Calculated properties

formula & space group & system & functional & result \\
\hline
Mg4Co5Te3O18 & C2/c & - & r2SCAN+U & distance to the next valence band of its spin 0.00 eV \\
ordered WSe0.5S1.5 & Pm & nitrogen on the sulfur site, Wyckoff site 1b, x = 0.33, y = 0.5, z = 0.24, growth conditions minimizing the defect formation energy & r2SCAN+rVV10 with HSE06 band edges & formation energy with Fermi level at valence band top (charge 0) 1.44 eV; formation energy with Fermi level at valence band top (charge -1) 1.53 eV \\